Calculations on silicon-site iron in Be2Si2As3P (C2, no. 5) with r2SCAN, against HSE06's band edges yield a donor CTL below the CB minimum of 1.40 eV, an acceptor CTL w.r.t. VBM of 0.22 eV and a deepest defect level measured from the nearest band edge of 0.22 eV.

With r2SCAN, against HSE06's band edges, we obtain for silicon-site scandium in 6H-SiC a donor CTL below the CB minimum of 2.72 eV.

With r2SCAN, against HSE06's band edges, we obtain for carbon in an interstitial position in SrMg2O3 (Immm, no. 71) a donor CTL below the CB minimum of 2.30 eV, an acceptor CTL w.r.t. VBM of 3.66 eV and a deepest defect level measured from the nearest band edge of 2.30 eV.

With r2SCAN+rVV10, against HSE06's band edges, we obtain for arsenic-site lead in α-As4S4 a donor CTL below the CB minimum of 2.08 eV, an acceptor CTL w.r.t. VBM of 1.07 eV, a deepest defect level measured from the nearest band edge of 1.07 eV, a defect emission peak energy of 1.01 eV and a classical barrier for nonradiative carrier capture of 1.40 eV.

Calculations on nickel in an interstitial position in Al5C3N (P6_3/mmc, no. 194) with r2SCAN, against HSE06's band edges yield a donor CTL below the CB minimum of 0.89 eV and a deepest defect level measured from the nearest band edge of 0.89 eV.

With r2SCAN, against HSE06's band edges, we obtain for hydrogen in an interstitial position in Cu2BeSnSe4 (I-4, no. 82) a donor CTL below the CB minimum of 0.13 eV, a deepest defect level measured from the nearest band edge of 0.13 eV, an acceptor CTL w.r.t. VBM of 1.07 eV and a defect formation energy of interstitial hydrogen in the +1 charge state for EF at the top of the valence band of 1.06 eV.

Calculations on In on Sn's site in RhSnCl5 (P212121) with r2SCAN+rVV10, against HSE06's band edges (remark: relaxed again to a b axis 7% shorter than its try's) yield a donor CTL below the CB minimum of 1.56 eV, an acceptor CTL w.r.t. VBM of 1.67 eV, a deepest defect level measured from the nearest band edge of 1.56 eV, an acceptor PL peak energy of 1.48 eV and a classical barrier for nonradiative carrier capture of 2.01 eV.

Calculations on interstitial Ca in ZnIn4P4S (R3m) with a hydrogen-like model (on r2SCAN's band mass) (remark: a hydrogen-like estimate) yield a donor CTL below the CB minimum of 0.01 eV and a deepest defect level measured from the nearest band edge of 0.04 eV.

With r2SCAN, against HSE06's band edges, we obtain for sodium in an interstitial position in zinc-blende BeO a donor CTL below the CB minimum of 1.39 eV, an acceptor CTL w.r.t. VBM of 7.63 eV and a deepest defect level measured from the nearest band edge of 1.39 eV.

With r2SCAN, against HSE06's band edges, we obtain for tantalum-site technetium in L-LiTa3O8 a donor CTL below the CB minimum of 2.83 eV, an acceptor CTL w.r.t. VBM of 2.56 eV and a deepest defect level measured from the nearest band edge of 2.56 eV.

With a hydrogen-like model (on r2SCAN's band mass), we obtain for lithium in an interstitial position in chalcopyrite BeSnP2 (remark: a hydrogen-like estimate) a donor CTL below the CB minimum of 0.04 eV and a deepest defect level measured from the nearest band edge of 0.04 eV.

With r2SCAN, against HSE06's band edges, we obtain for indium-site vanadium in ordered In0.25Al0.75As (P-43m, no. 215) a donor CTL below the CB minimum of 2.16 eV, an acceptor CTL w.r.t. VBM of 1.69 eV and a deepest defect level measured from the nearest band edge of 0.48 eV.

Calculations on hydrogen in an interstitial position in CuAlTe2 (I-42d, no. 122) with r2SCAN+rVV10, against HSE06's band edges yield a donor CTL below the CB minimum of 1.76 eV, an acceptor CTL w.r.t. VBM of 0.50 eV, a deepest defect level measured from the nearest band edge of 0.50 eV and a defect formation energy of interstitial hydrogen in the +1 charge state for EF at the top of the valence band of 1.41 eV.

With r2SCAN+rVV10, against HSE06's band edges, we obtain for zinc in an interstitial position in Ag2GeTe2Se (Cmc2_1, no. 36) a donor CTL below the CB minimum of 0.33 eV and a deepest defect level measured from the nearest band edge of 0.26 eV.

With r2SCAN, against HSE06's band edges, we obtain for an oxygen interstitial in MgZrO3 (R3c, no. 161) a donor CTL below the CB minimum of 5.17 eV, an acceptor CTL w.r.t. VBM of 3.05 eV and a deepest defect level measured from the nearest band edge of 3.05 eV.

With a hydrogen-like model (on r2SCAN+rVV10's band mass), we obtain for gallium in an interstitial position in ordered Bi2Se0.5S2.5 (C2/m, no. 12) (remark: a hydrogen-like estimate) a donor CTL below the CB minimum of 0.00 eV.